Computed values

Tl2ZrS3 (space group P21/m, no. 11) / GW (G0W0 from r²SCAN) / calculated band gap Eg: 1.70 eV
LuScAs2O8 (space group I-4m2, no. 119), +1.5% shear strain between [001] and [100] / DFT-HSE06 / calculated band gap Eg: 5.95 eV
Cd5SSeTe3 (space group R3m, no. 160), on the lattice of Hg5SSeTe3 / HISS / calculated band gap Eg: 1.34 eV
Rh2Sn3Ge (space group Fmm2, no. 42) / DFT-PBEsol / calculated band gap Eg: 0.00 eV
LiTe (space group P-1) / GW (G0W0 from HSE06) / calculated band gap Eg: 1.07 eV
Mn3SiS2F6 (space group C2, no. 5) / DFT-HSE06 / calculated band gap Eg: 4.03 eV
TlCr(SO4)2 (space group P-3, no. 147) / r²SCAN+U / calculated band gap Eg: 3.41 eV
Li6CoBr6Cl2 (space group R-3m, no. 166) / r²SCAN+U / calculated band gap Eg: 2.84 eV
Cd4Zn4Se7Te (space group Pmm2, no. 25), +4.5% shear strain between [001] and [100] / N12-SX / calculated band gap Eg: 1.59 eV
TiW2Mo3Co7 (space group R3m, no. 160) / DFT-r2SCAN / calculated band gap Eg: 0.00 eV
C20H12Cl2N4O4 (space group Cc) / PBEsol0 / calculated band gap Eg: 3.07 eV
GaAlAs2 (space group Pmm2, no. 25), on the lattice of GaAlP2 / DFT-HSE06 / calculated band gap Eg: 1.81 eV
La2MgFeO6 (space group C2/m, no. 12) / DFT-HSE06 / calculated band gap Eg: 2.31 eV
FeCrF5 (space group P-1) / DFT-HSE06 / calculated band gap Eg: 3.35 eV
Pb2SbBr (space group R-3m, no. 166) / DFT-HSE06 / calculated band gap Eg: 0.09 eV
C12H14Ru (space group P212121, no. 19), at 3 GPa / HSE06+D3(BJ) / calculated band gap Eg: 4.08 eV